Calculated properties

Ho6Cu2Al [Immm] was studied in r2SCAN meta-GGA, where its cell volume (Z = 4) equals 899.6 Å³.

ZrAuGa [P63/mmc] was studied in PET-OMat-S (machine-learned potential), where its cell volume equals 110.0 Å³ and its number of formula units Z equals 2.

Within SevenNet-0 (machine-learned potential), SrPbO3 [R-3] is found to have a cell volume (hexagonal axes, 30 atoms) of 495.2 Å³.

Within r2SCAN meta-GGA, MnPt4Zn3 [I4/mmm] is found to have a cell volume (Z = 2) of 229.3 Å³ and a volume per atom of 14.33 Å³.

Within r2SCAN meta-GGA, ScBeAs [P63/mmc] is found to have a cell volume of 90.42 Å³, a number of atoms in the cell of 6 and a volume per atom of 15.07 Å³.

Within DFT (PBEsol), CdMg4O5 [Cm] is found to have a cell volume of 253.4 Å³, a number of formula units Z of 2 and a volume per atom of 12.67 Å³.

Within r2SCAN+rVV10, Cd6STe5 [C222] is found to have a cell volume (Z = 2) of 787.4 Å³.

Y4Au3Sb [I4/mmm] was studied in HSE12s, where its cell volume equals 388.4 Å³, its number of formula units Z equals 2 and its volume per atom equals 24.27 Å³.

Within PET-OMAD-S (machine-learned potential), ordered GaP0.5As0.5 [P3m1] is found to have a cell volume of 85.43 Å³ and a number of atoms in the cell of 4.

Within SevenNet-l3i5 (machine-learned potential), Hf4VCN4 [R3m] is found to have a cell volume (hexagonal axes, Z = 3) of 340.0 Å³.

Na2ScInBr6 [R3] was studied in PET-OMat-S (machine-learned potential), where its cell volume (hexagonal axes) equals 992.5 Å³ and its number of formula units Z equals 3.

C10Cl8 [P21/c] was studied in r2SCAN+D3(BJ)-ATM, where its cell volume (36 atoms) equals 657.2 Å³.

Within PET-OMat-S+D3(BJ) (machine-learned potential), delafossite AgAlO2 [R-3m] is found to have a cell volume (hexagonal axes, 12 atoms) of 132.6 Å³.

Tl2H4AsPO8 [C2] was studied in DFT (PBEsol), where its cell volume equals 429.2 Å³ and its number of formula units Z equals 2.

Within r2SCAN meta-GGA, Na2BaNb2O7 [Imm2] is found to have a cell volume of 327.1 Å³ and a number of atoms in the cell of 24.

Pb2BrCl3 [R3m] was studied in r2SCAN meta-GGA, where its cell volume (hexagonal axes) equals 540.2 Å³ and its number of formula units Z equals 3.

Ba2Pd2SeS3 [Pm] was studied in WC, where its cell volume equals 206.2 Å³, its number of formula units Z equals 1 and its volume per atom equals 25.77 Å³.

vacancy-ordered double perovskite K2SnBr6 [Fm-3m] was studied in DFT (PBE), where its cell volume equals 1287 Å³ and its number of formula units Z equals 4.

MnWCo3 [Cc] was studied in DFT (PBEsol), where its cell volume equals 229.3 Å³ and its number of atoms in the cell equals 20.

CdLa2MnO6 [R-3] was studied in MACE-MPA-0 (machine-learned potential), where its cell volume (hexagonal axes, 30 atoms) equals 400.3 Å³ and its volume per atom equals 13.34 Å³.

beta-La was studied in r2SCAN+rVV10, where its cell volume equals 143.2 Å³, its number of atoms in the cell equals 4 and its volume per atom equals 35.80 Å³.

V4RuRh4 [I4/mmm] was studied in r2SCAN meta-GGA, where its cell volume equals 245.0 Å³ and its number of atoms in the cell equals 18.

CuCoO3 [R32] was studied in r2SCANh, where its cell volume (hexagonal axes) equals 265.5 Å³, its number of atoms in the cell equals 30 and its volume per atom equals 8.850 Å³.

Within r2SCAN+U, BaSr5Fe2Ga2O12 [Amm2] is found to have a cell volume (44 atoms) of 622.2 Å³.